When monoclinic Mg-Sc-Cu-Ni compound MgSc5Cu4Ni2 [Cm] is calculated with PET-OMat-S (machine-learned potential), the cell volume (24 atoms) is 395.1 Å³. When Ca4SO3 [Pm-3m] is calculated with PET-MAD-S 1.6 (machine-learned potential), the cell volume (Z = 1) is 132.1 Å³ and the volume per atom is 16.51 Å³.